AgCrAs2O7 in C2 by PBE+U => unit-cell volume 286.2 Å³, number of atoms in the cell 22
HfRh4Zn2Ga in P4/mmm by SCAN => unit-cell volume (8 atoms) 111.9 Å³
Ti6C3N2 in C2/m by r²SCAN+SOC => unit-cell volume (22 atoms) 237.0 Å³, volume per atom 10.77 Å³
AlSb2Se in P-1 by PBEsol => unit-cell volume 212.5 Å³, number of atoms in the cell 8, volume per atom 26.56 Å³
Ti2RuRh in Fm-3m by r2SCAN => unit-cell volume (16 atoms) 232.6 Å³
HgIn4P4S in R3m by r2SCAN => unit-cell volume (hexagonal axes, 30 atoms) 774.4 Å³
Ti3Ir3Al2 in R3m by r2SCAN => unit-cell volume (hexagonal axes, Z = 3) 349.7 Å³, volume per atom 14.57 Å³
PtSe in P63/mmc by r2SCAN => unit-cell volume (4 atoms) 74.93 Å³, volume per atom 18.73 Å³
HfNbC2 in P4/mmm by r2SCAN => unit-cell volume 47.28 Å³, number of atoms in the cell 4
ZnO in F-43m by PBE => unit-cell volume (Z = 4) 99.18 Å³
monoclinic LaBO3 by MACE-MPA-0 (machine-learned potential) => unit-cell volume 132.7 Å³, number of formula units Z 2
Ta4WTe10 in R3m by rVV10 => unit-cell volume (hexagonal axes, Z = 3) 1251 Å³
Zr3FeCo4 in Im-3m by r2SCAN => unit-cell volume (Z = 2) 244.0 Å³, volume per atom 15.25 Å³
BaMg4Ge2Si in P4/mmm by r²SCAN+SOC => unit-cell volume 186.1 Å³, number of formula units Z 1
D022 TaAl3 by LAK => unit-cell volume 126.9 Å³, number of atoms in the cell 8
Ca3MgN in Pm-3m by HSE12+SOC => unit-cell volume (5 atoms) 125.4 Å³
Mn4CoNiCu2Sb4 in I-42m by PBEsol => unit-cell volume (Z = 2) 408.2 Å³
ZnRhF6 in R-3 by PBEsol => unit-cell volume (hexagonal axes) 295.1 Å³, number of atoms in the cell 24
InSb3S2Te4 in Pm by HSE06+D3 => unit-cell volume 302.1 Å³, number of atoms in the cell 10
Cs2WBr6 in Fm-3m by PET-OMAD-S (machine-learned potential) => unit-cell volume 1173 Å³, number of formula units Z 4
Pb4HgSSe4 in R3m by HSE06 => unit-cell volume (hexagonal axes) 1090 Å³, number of atoms in the cell 30
Ga4BAs5 in R3m by GFN1-xTB (tight binding) => unit-cell volume (hexagonal axes) 653.7 Å³, number of atoms in the cell 30
Ru5CoAl4 in P4/mmm by PET-OMat-S (machine-learned potential) => unit-cell volume (10 atoms) 133.3 Å³
BaBi4GeI4 in P2/m by r²SCAN+rVV10 => unit-cell volume (Z = 1) 410.4 Å³